{"compound": "monoclinic Cu₂CdGeTe₂Se₂", "space_group": "C2", "system": "at 300 kelvin", "method": "r2SCAN+rVV10", "frequency below which heat is carried in 100 nm grains (50%) [cm-1]": 38, "frequency below which heat is carried in 100 nm grains (90%) [cm-1]": 96}
{"compound": "trigonal Ba₆PtTi₅O₁₈", "space_group": "P3m1", "system": "at 300 kelvin", "method": "r²SCAN", "frequency below which heat is carried in 100 nm grains (50%) [cm-1]": 63, "frequency below which heat is carried in 100 nm grains (90%) [cm-1]": 212}
{"compound": "triclinic LuWO₄Cl", "space_group": "P-1", "system": "at 600 kelvin", "method": "r²SCAN", "frequency below which heat is carried in 100 nm grains (50%) [cm-1]": 48, "frequency below which heat is carried in 100 nm grains (90%) [cm-1]": 304}